trigonal BaCrOsO6 (P312) / r²SCAN + spin-orbit coupling / Cr orbital moment for magnetization along the c axis: -0.106 Bohr magnetons / Os orbital moment for magnetization along the c axis: -0.090 Bohr magnetons / Cr orbital magnetic moment (spin quantization axis along [1 −1 0]): -0.049 Bohr magnetons / Os orbital magnetic moment (spin quantization axis along [1 −1 0]): -0.132 Bohr magnetons
(001)-oriented tetragonal Ca4Ir surface (I41/amd), thickness t = 8.1 Å / vdW-DF3-opt2 / work function Φ: 2.9 eV
KMgAs (P4/nmm), at 600 K / r²SCAN+rVV10 / median group velocity v_g of the heat carriers in the most thermally resistive direction: 1.3 km s⁻¹ / median lifetime of heat-carrying phonons along the direction of lowest thermal conductivity: 4.0 ps
orthorhombic ordered Ba0.5Sr0.5Al2 (Imm2) / r²SCAN / ΔH_f: -0.3 eV per atom
rhombohedral Pu2Ir3Al (R-3m) / r²SCAN / nearest-neighbour Ir–Al distance: 2.54 angstrom / Pu–Pu nearest-neighbor distance: 2.84 angstrom
orthorhombic PtSnSb (Pmn21) / GGA-PBEsol / electrical resistivity at 300 K: 20 micro-ohm cm
Au4In3Ga4 (Immm) / r²SCAN / reflectivity at 450 nm: 76 % / reflectivity at 550 nm: 78 % / reflectivity at 633 nm: 79 % / reflectivity at 650 nm: 79 %
monoclinic Zr4AuZn5 (C2/m) / r²SCAN (remark: metallic, and in good metals electrons carry most of the heat) / ratio of bulk modulus to shear modulus: 2.24 / longitudinal wave velocity: 4.76 km s⁻¹ / transverse speed of sound: 2.52 km s⁻¹ / mean acoustic wave velocity: 2.82 km s⁻¹ / T_D: 321 K / amorphous limit of the lattice thermal conductivity: 0.80 W/mK
In2CrSbO8 (Cmmm) / r²SCAN+U / Bader partial charge averaged over In sites: 2.04 e / Bader partial charge averaged over Cr sites: 2.23 e / Bader partial charge averaged over Sb sites: 3.07 e / Bader partial charge averaged over O sites: -1.17 e
NdSF (P4/nmm), interstitial S / r²SCAN with HSE06 band edges / unpaired electron count at charge +2: 0.00 / unpaired electron count at charge +1: 1 / unpaired electron count at charge 0: 0.00
Al2WMo (Fm-3m) / r²SCAN / V/N: 15 Å³ per atom
tetragonal Rb2CuFe(CN)6 (I4/mmm) / r²SCAN / per-atom electron population of the occupied Rb(4p) states: 6.0 / band center ε_4p − E_VBM of occupied Rb states: -10.66 eV / per-atom electron population of the occupied Cu(3d) states: 9.2 / band center ε_3d − E_VBM of occupied Cu states: -2.53 eV / per-atom electron population of the occupied Fe(3d) states: 6.8 / band center ε_3d − E_VBM of occupied Fe states: -1.50 eV
rhombohedral RbZr2(AsO4)3 (R-3c) / r²SCAN / frequency of the strongest IR mode: 814 1/cm / intensity of the strongest IR band: 7194 km/mol / combined IR intensity of all vibrational modes: 18209 km/mol / max. polar LO freq.: 1009 1/cm
tetragonal SrCu2O4 (I41/a), N_O / r²SCAN with HSE06 band edges / unpaired electron count at charge +2: 1 / unpaired electron count at charge 0: 1
tetragonal Mg2NaAlSe4 (I-42m) / MACE-MPA-0+D3(BJ) (machine-learned potential) (remark: doubtful: it relaxed to a cell whose proportions differ from the given one's by over 8%; without LO-TO splitting) / highest-frequency Γ mode without LO–TO splitting: 368 1/cm
orthorhombic InTaO4 (Cmmm) / GGA-PBEsol / directionally averaged lattice thermal conductivity κ_L at 300 K: 14.11 W/mK / average lattice thermal conductivity of the isotopically pure crystal at 300 K: 14.12 W/mK